crystal	space group	system	theory	remark	result
BaCdSbI	R-3m	-	r2SCAN+rVV10 shifted to the HSE06 gap	-	n(0) 2.81; high-frequency dielectric constant 7.87; 589 nm refractive index 3.22; Δn(λ → ∞) 0.251; birefringence at 589 nm 0.277; direct optical absorption onset E_onset at 1 μm⁻¹ 1.32 eV
Fe5Sn	P4/mmm	-	HSE06 hybrid DFT	-	heat of formation 0.05 eV per atom
NiPt3	Pmm2	-	r2SCAN meta-GGA	-	Js 0.36 T; P(EF) -39 %
Sr5TeSe4	I4/mmm	under 1 GPa	DFT (PBEsol)	-	min. optical phonon freq. at Γ (imag. as negative) 36.99 cm-1
(100) YNi6Si6 surface	P-4b2	terminated by Ni over Si, Si, Ni and NiSi	r2SCAN meta-GGA	-	E_vac − EF 4.88 eV
Gd3Y13O24	P1	-	r2SCAN and HSE06	-	highest LO frequency of the IR-active modes 623 cm-1
BaSr2Cu	Cmcm	-	r2SCAN+rVV10	-	mean Bader charge on barium atoms 0.67 e; mean Bader charge on strontium atoms 0.68 e; mean Bader charge on copper atoms -2.04 e
Li4Pu3ZrSe8	R-3m	-	r2SCAN meta-GGA	-	V/N 23.4 Å3/atom
SrSn2Se3	P-3m1	-	HSE06 hybrid DFT	-	calculated lowest direct bandgap 0.79 eV; calculated fundamental gap including spin–orbit effects 0.73 eV; calculated SOC-corrected minimum direct gap 0.73 eV
film of TiO2(100) [P42/mnm] on tetragonal GeO2(100)	-	-	r2SCAN+rVV10	-	interface separation energy 2.74 J/m^2; d_min (film–substrate) 1.89 Å; interface dipole -0.967 eV
Ca2Au	I4/mmm	lattice parameters set to Ca2Rh values	DFT (PBEsol)	-	ab-plane electron-phonon resistivity at 300 K 10.31 μΩ-cm; c-axis resistivity due to electron-phonon scattering at 300 K 9.400 μΩ-cm; electron-phonon coupling strength λ 0.220; mean free path le of conduction electrons at 300 K 13.27 nm
SrLaTa2O3N3	P1	-	r2SCAN meta-GGA	signs depend on the cell's orientation	r22 10.7 pm/V; r62 9.42 pm/V; r61 5.23 pm/V; r12 5.13 pm/V; r41 3.43 pm/V; r32 -2.69 pm/V